Computed values

Task: estimate the PET-MAD-S 1.6 (machine-learned potential) result for W4BS (I-4m2).
Answer: unit cell volume (12 atoms) 169.8 Å³

Task: estimate the DFT-r2SCAN result for hexagonal Th₇Fe₃ (P6₃mc).
Answer: unit cell volume (Z = 2) 505.8 Å³

Task: estimate the PET-OMat-S (machine-learned potential) result for hexagonal Y₃ZnNiCuAl₃ (P-6).
Answer: unit cell volume (Z = 1) 173.4 Å³

Task: estimate the DFT (LDA) result for GaSb.
Answer: unit cell volume (Z = 4) 225.2 Å³ and volume per atom 28.15 Å³

Task: estimate the GFN1-xTB (tight binding) result for trigonal InGa₃As₄ (P3m1).
Answer: unit cell volume 194.6 Å³, number of formula units Z 1 and volume per atom 24.33 Å³

Task: estimate the PET-OMAD-S (machine-learned potential) result for monoclinic ZrTaWSi₆ (P2).
Answer: unit cell volume 130.5 Å³ and number of atoms in the cell 9

Q: What does PET-OMat-S (machine-learned potential) give for W3Mo2 (C2/m)?
A: The unit cell volume is 160.2 Å³ and the number of atoms in the cell is 10.

Q: What does r2SCAN+rVV10 give for rhombohedral CuTiS₂ (R3m)?
A: The unit cell volume (hexagonal axes, 24 atoms) is 386.6 Å³ and the volume per atom is 16.11 Å³.

Q: What does PET-OMAD-S (machine-learned potential) give for orthorhombic WGe₂ (Cmcm)?
A: The unit cell volume (Z = 4) is 181.8 Å³.

Task: estimate the PBE0 result for Nb.
Answer: unit cell volume (2 atoms) 35.96 Å³ and volume per atom 17.98 Å³

Task: estimate the DFT-r2SCAN result for Li4CaSn4Te7 (P21/m).
Answer: unit cell volume 932.8 Å³ and number of atoms in the cell 32

Task: estimate the DFT-r2SCAN result for orthorhombic Fr₂Te₃ (Cmc2₁).
Answer: unit cell volume (Z = 4) 984.3 Å³

Q: What does DFT-r2SCAN give for orthorhombic Ba₃P₄ (Fdd2)?
A: The unit cell volume is 1702 Å³ and the number of atoms in the cell is 56.

Q: What does rVV10 give for Hg2TeSe (Pmn21)?
A: The unit cell volume (8 atoms) is 252.9 Å³.

Task: estimate the DFT-r2SCAN result for tetragonal BaSrTi₂O₆ (P4/mmm).
Answer: unit cell volume 123.8 Å³ and number of atoms in the cell 10

Q: What does DFT-r2SCAN give for Nd3Ag4Si4 (Immm)?
A: The unit cell volume is 449.9 Å³, the number of formula units Z is 2 and the volume per atom is 20.45 Å³.

Q: What does r2SCAN+rVV10 give for trigonal HfSnS₄ (P-3m1)?
A: The unit cell volume (6 atoms) is 136.3 Å³ and the volume per atom is 22.72 Å³.

Q: What does SG4 give for Ti2VZn (Cmmm)?
A: The unit cell volume (Z = 2) is 119.6 Å³.

Q: What does PET-OMat-S (machine-learned potential) give for monoclinic TiCr₂MnO₈ (Cm)?
A: The unit cell volume is 280.5 Å³ and the number of atoms in the cell is 24.

Task: estimate the DFT-PBE result for gray As.
Answer: unit cell volume (hexagonal axes, 6 atoms) 135.6 Å³ and volume per atom 22.60 Å³

Q: What does r2SCAN+rVV10 give for Co2Zr25Br48 (R3m)?
A: The unit cell volume (hexagonal axes, 225 atoms) is 5566 Å³.

Q: What does DFT-HSE06 give for tetragonal MgScSn₂ (P4/mmm)?
A: The unit cell volume (Z = 1) is 90.76 Å³.

Task: estimate the DFT-PBE result for C15 CaNi₂ (Fd-3m).
Answer: unit cell volume (Z = 8) 372.7 Å³ and volume per atom 15.53 Å³

Task: estimate the DFT-r2SCAN result for monoclinic C₂H₆TeI₂ (C2/c).
Answer: unit cell volume 871.2 Å³ and number of formula units Z 4